Simulation summary

Formula	Symmetry	Theory	Magnon bandwidth [meV]
Ba2TiIrO6	Fm-3m	DFT (r2SCAN)	253